First-principles data

- FeAuClBr3 [P1]: GGA-PBEsol cell volume V 178.2 Å³, number of formula units Z 1, volume per atom 29.69 Å³
- Y2PtTe2 [R-3m]: r²SCAN+rVV10 cell volume V (hexagonal axes, 15 atoms) 464.5 Å³, volume per atom 30.97 Å³
- SnFeNiMgSe4 [P21/m]: r²SCAN+rVV10 cell volume V (Z = 4) 706.2 Å³
- Sn4ZnAlIn4Mg2 [I222]: r²SCAN cell volume V (24 atoms) 595.6 Å³
- titanium(IV) oxide-II [Pbcn]: HSE cell volume V (Z = 4) 121.6 Å³
- Y2NaS3 [Immm]: r²SCAN cell volume V 258.7 Å³, number of atoms in the cell 12
- SbIn3S4Te2 [Cm]: GGA-PBEsol cell volume V 623.1 Å³, number of formula units Z 2, volume per atom 31.15 Å³
- Ti2ScN [Cmmm]: r²SCAN cell volume V (8 atoms) 121.0 Å³, volume per atom 15.12 Å³
- In2AgSc [P4/mmm]: r²SCAN cell volume V 83.96 Å³, number of formula units Z 1
- Cu2AgBr3 [Cmcm]: AM05 (remark: doubtful: it relaxed to a cell whose proportions differ from the given one's by over 8%) cell volume V (24 atoms) 686.2 Å³
- Co2Fe7 [P-3m1]: EAM (force field) cell volume V 104.2 Å³, number of atoms in the cell 9
- CuSi [Immm]: r²SCAN+rVV10 cell volume V 109.6 Å³, number of atoms in the cell 8, volume per atom 13.70 Å³
- MoNb6 [C2/m]: GGA-PBEsol cell volume V 240.1 Å³, number of formula units Z 2
- CaTiVCoCu [Cmcm]: r²SCAN cell volume V 702.0 Å³, number of formula units Z 8, volume per atom 17.55 Å³
- GeAs4Se7 [P-3m1]: vdW-DF-cx cell volume V (Z = 1) 268.8 Å³
- Y2Ba3F12 [P4/mbm]: r²SCAN cell volume V (Z = 2) 533.1 Å³
- SnMg2GeP4 [I-4]: DFT-LDA cell volume V 364.6 Å³, number of formula units Z 2, volume per atom 22.79 Å³
- CrMnY2O7 [Imma]: HSE cell volume V 483.1 Å³, number of formula units Z 4, volume per atom 10.98 Å³
- β-Y2Si2O7 [C2/m]: PET-OMat-S (machine-learned potential) cell volume V (Z = 2) 293.1 Å³
- Zr6SiSb2 [Immm]: r²SCAN cell volume V 778.3 Å³, number of atoms in the cell 36
- In2GaAsSb2 [Imm2]: PET-MAD-S 1.6 (machine-learned potential) cell volume V (Z = 2) 366.7 Å³, volume per atom 30.55 Å³
- ZnMgSi2P4 [I-4]: PET-OMat-S (machine-learned potential) cell volume V 324.5 Å³, number of formula units Z 2, volume per atom 20.28 Å³
- RuFe2Cr [I4/mmm]: PET-OMat-S (machine-learned potential) cell volume V (8 atoms) 95.04 Å³, volume per atom 11.88 Å³
- Co2NbTi [Fm-3m]: r²SCAN cell volume V (Z = 4) 223.8 Å³
- HgCeLaO2 [I4mm]: r²SCAN cell volume V 217.8 Å³, number of formula units Z 2, volume per atom 21.78 Å³
- Cu3FeS4 [P3m1]: r²SCAN cell volume V (8 atoms) 136.9 Å³
- Al7As3Sb4 [Cm]: PET-OMAD-S (machine-learned potential) cell volume V (28 atoms) 735.5 Å³
- ZnMnGe [P4/nmm]: r²SCAN cell volume V (Z = 2) 105.8 Å³
- rock-salt BaSe [Fm-3m]: PET-OMat-S (machine-learned potential) cell volume V (8 atoms) 299.1 Å³, volume per atom 37.38 Å³
- InGeGaTe3 [P3m1]: DFT-LDA cell volume V 157.0 Å³, number of formula units Z 1, volume per atom 26.17 Å³
- VTaO4 [I41md]: HSE cell volume V (Z = 4) 265.0 Å³
- Ba3AsPS8 [P3m1]: PET-OMAD-S (machine-learned potential) cell volume V (13 atoms) 330.0 Å³